Simulation summary

[DFT-LDA] witherite (BaCO3): unit cell volume (20 atoms) = 284.0 Å³
[r2SCAN meta-GGA] KBaCoH6 (No. 216): volume of the unit cell = 476.6 Å³, number of formula units Z = 4, volume per atom = 13.24 Å³
[DFT (PBEsol)] Sr2RuTiO6 (No. 87): volume of the conventional unit cell = 237.0 Å³, number of atoms in the cell = 20
[r2SCAN meta-GGA] YAg2In (Fm-3m): unit cell volume = 336.1 Å³, number of formula units Z = 4
[BLYP] Be2RuH6 (No. 225): volume of the conventional unit cell = 229.8 Å³, number of atoms in the cell = 36
[MACE-MPA-0+D3(BJ) (machine-learned potential)] MgHg2Zn3Se6 (No. 156): volume of the unit cell = 306.2 Å³, number of formula units Z = 1, volume per atom = 25.52 Å³
[r2SCAN meta-GGA] SrNiCuGe (No. 160): volume of the conventional unit cell (hexagonal axes, Z = 3) = 236.0 Å³
[DFT (PBE)] NiHg2Al4 (No. 63): unit cell volume (Z = 4) = 503.7 Å³
[SevenNet-0 (machine-learned potential)] CuAlSeS (Cm): conventional cell volume = 493.7 Å³, number of formula units Z = 6
[PET-MAD-S 1.6+D3(BJ) (machine-learned potential)] Ag2In2Te3Se (C2): unit cell volume (16 atoms) = 508.8 Å³
[r2SCAN meta-GGA] LaCo2Cu3 (P6/mmm): volume of the conventional unit cell = 89.34 Å³, number of formula units Z = 1
[MACE-MPA-0 (machine-learned potential)] ScGa3O6 (No. 146): unit cell volume (hexagonal axes, 30 atoms) = 314.4 Å³, volume per atom = 10.48 Å³
[r2SCAN meta-GGA] Ca2Al2Sn2O9 (No. 60): conventional cell volume = 738.0 Å³, number of atoms in the cell = 60
[r2SCAN meta-GGA] MgNi3O4 (No. 221): volume of the conventional unit cell = 72.40 Å³, number of atoms in the cell = 8, volume per atom = 9.050 Å³
[DFT (PBEsol)] HfTaGe4 (No. 12): cell volume (12 atoms) = 200.4 Å³
[rev-vdW-DF2] Mo2SSe3 (P3m1): unit cell volume = 243.1 Å³, number of formula units Z = 2